formula, symmetry, method, remark, net moment per formula unit [μB]
tetragonal MnFePd₂, No. 139, PBEsol+SOC, not the ground state, 7.74
rhombohedral ScAlF₆, No. 148, r2SCAN+rVV10, -, 0.00
triclinic Al₂Ge₂O₇, No. 2, DFT (r2SCAN), -, 0.00
tetragonal Ti₂Ga₂Al, No. 83, r2SCAN+rVV10, -, 0.00
SiNCl, Pca21, optB86b-vdW, -, 0.00
PbCa2CuSi2O8, P-3m1, DFT (r2SCAN), another spin order may be lower, 1.00
Nb3SiC, Cmcm, DFT (r2SCAN), -, 0.00
orthorhombic Ti₄FeCo₅Ga₂, No. 38, DFT (r2SCAN), doubtful; another spin order may be lower, 5.76
monoclinic Mn₃FeNi₄, No. 10, GAM, another spin order may be lower, 17.05
orthorhombic SnNbO₃, No. 46, r2SCAN+rVV10, -, 0.26
Sr2CoPN, P21/m, DFT (r2SCAN), -, 0.00
Fe5O6, P21, r2SCAN+U, -, 4.00
triclinic La₁₀Bi₈O₂₇, No. 1, DFT (r2SCAN), -, 0.00
PrRu2B2, Fddd, DFT (PBE), 4f moments left out, 0.00
monoclinic Co₃Ag₂Cu₂, No. 8, MVS, another spin order may be lower, 5.57
KCr3Se3S2, P21/m, DFT (PBE), -, 0.00
hexagonal Ac₂Pt₃Si, No. 191, DFT (PBEsol), -, 0.00
stannite Cu₂CdSnSe₄, -, r2SCAN+rVV10, -, 0.00
monoclinic TiIr₂O₇, No. 10, r2SCAN+rVV10, -, 0.45
tetragonal InGaTe₂, No. 140, DFT (PBEsol), -, 0.00
tetragonal HoPt₈, No. 139, DFT (r2SCAN), 4f moments left out, 0.00
hexagonal RbNaHo₂O₄, No. 187, DFT (r2SCAN), 4f moments left out, 0.00
NbCo2, Immm, r2SCAN+SOC, -, 2.38
orthorhombic V₅GaC₂, No. 71, DFT (r2SCAN), -, 0.00